Compound & Space group & Functional & Energy below which phonons contribute half of the electrical resistivity at 77 K [meV] \\
\hline
Zr4N5 & C2/m & r2SCAN meta-GGA & 17 \\
Nb2Te & P4/nmm & r2SCAN meta-GGA & 10 \\
A15 W3Si & Pm-3n & PBEsol with spin–orbit coupling & 16 \\
ullmannite-type NiSbSe & - & r2SCAN meta-GGA & 14 \\